Calculated properties

| Compound | Symmetry | Functional | Remark | Result |
|---|---|---|---|---|
| CaAl₁₂O₁₉ | P6₃mc | r2SCAN meta-GGA | - | bulk over shear modulus 1.79; longitudinal sound speed 9.66 km/s; transverse sound speed 5.46 km/s; mean sound speed 6.08 km/s; Debye temperature 865 K; minimum lattice thermal conductivity 2.6 W/(m K) |
| KLiAg2I4 | I222 | r²SCAN+rVV10 | - | hole mass (along b) 0.41 m_e; hole mass (along a) 0.52 m_e; hole mass (along c) 0.86 m_e |
| La₆Sn₂CO | Fm3̄m | r2SCAN meta-GGA | - | field gradient Vzz (O) 0.00 ×10²¹ V/m² |
| V₂Fe₂Co | Cmcm | r2SCAN meta-GGA | - | resistivity times mean free path along worst axis 15.6 ×10⁻¹⁶ Ω m²; spin polarisation of current 12 % |
| La₂Zn₄Al₃Sn | P4̄m2 | r2SCAN meta-GGA | - | volume 20.7 Å³/atom |
| Zr₂N₂O | I4/mmm | HISS | doubtful | mean electron effective mass 0.37 m_e |
| Co₂ZrGe₂ | I4/mmm | optB88-vdW | - | density of states within about 0.2 eV of the Fermi level 0.644 states/eV per atom |
| Pd₆Sn₂As | P6̄2m | r2SCAN meta-GGA | - | states at the Fermi level per eV per atom of its element (Pd 4d) 0.12; states at the Fermi level per eV per atom of its element (Sn 5s) 0.045; states at the Fermi level per eV per atom of its element (Sn 5p) 0.26; states at the Fermi level per eV per atom of its element (As 4s) 0.056; states at the Fermi level per eV per atom of its element (As 4p) 0.23 |